## HfTi2CrN4 (Cm)
HSE06 hybrid DFT results
remark: doubtful
maximum site-projected spin moment: 2.245 μB

## In6P3AsSb2 (P3m1)
PET-MAD-S 1.6 (machine-learned potential) results
atomic volume: 29.0 A^3/atom

## CuRh2W (I4/mmm)
r2SCAN meta-GGA results
lowest zone-center optical phonon frequency (negative if imaginary): 136.8 cm^-1

## NbGaBa2O6 (Fm-3m), La-on-Ba substitution (La(Ba))
r²SCAN with HSE06 band edges results
remark: further charges may be stable
spectral width of the emission at T = 300 K (h⁺ capture, initial q = 0): 0.63 eV

## La9Sb5O5 (P4/n)
r²SCAN+rVV10 results
formation energy: -2.49 eV atom⁻¹

## film of Cmc21 Ca3Ti2O7(100) on I-4 Cu2ZnSnS4(001), coincidence cell 3
r²SCAN+rVV10 with HSE06 band edges results
VBO (Ca3Ti2O7 relative to Cu2ZnSnS4): -1.90 eV
CBO (Ca3Ti2O7 relative to Cu2ZnSnS4): 0.804 eV

## Pt3Co (Pm-3m), (111)-oriented surface, 6.6 Å thick layer
SCAN+rVV10 results
net magnetic moment μ: 0.78 μB/atom

## AlLa5Te4 (I4/m)
r²SCAN+rVV10 results
DOS(EF) (with SOC): 0.44 per eV per atom

## ZrCl3Br (Pmn21), at the lattice parameters of SnCl3Br
HSE06+D3(BJ) results
lowest zone-center optical phonon frequency (negative if imaginary): 36.87 cm^-1

## Sr4SiAs4 (P-43n), (110)-oriented surface
r²SCAN+rVV10 results
surface ionization potential: 3.14 eV

## Ga4InAs2Sb3 (R3m), under uniaxial strain of -0.75% in the [0001] direction
DFT (PBEsol) results
lowest zone-center optical phonon frequency (negative if imaginary): 31.56 cm^-1

## Au2SbSe (Cm)
r2SCAN meta-GGA results
modulus of rigidity: 13.9 GPa
E-modulus: 36.7 GPa
Poisson's ratio: 0.32
density ρ: 10.2 g/cc
bulk modulus under hydrostatic loading: 27.1 GPa
AU: 5.6

## Ni12La18O41 (Cm)
r²SCAN+U results
net magnetic moment μ: 0.00 μB/atom

## Pt9FeW2 (P4/mmm)
DFT (PBEsol) results
net magnetic moment μ: 0.21 μB/atom

## Cu(111) on top of BaO(001)
r²SCAN+rVV10 results
remark: this method failed a lab check: a work of adhesion's change between two substrates
W_sep: 0.81 J/m²
work of adhesion Wad (at most 2γ_metal): 0.81 J/m²
Young's contact angle: 124 °

## NiPt (Cmcm)
r2SCAN meta-GGA results
L* (CIELAB colour): 85
a* value: -1
CIELAB b*: 2
CIELAB chroma C*: 2